At the hybrid DFT (HSE06) level, CaAuGaAl2 in I4mm shows a volume of the unit cell (Z = 2) of 198.9 Å³ and a volume per atom of 19.89 Å³.
At the DFT (r2SCAN) level, Mn2ZrGe2 in I4/mmm shows a volume of the unit cell of 156.3 Å³ and a number of formula units Z of 2.
According to SOGGA11, Cu6BiPS8 in F-43m has a volume of the unit cell of 1211 Å³ and a number of formula units Z of 4.
At the DFT (PBE) level, U3SnO in Pm-3m shows a volume of the unit cell (Z = 1) of 103.0 Å³.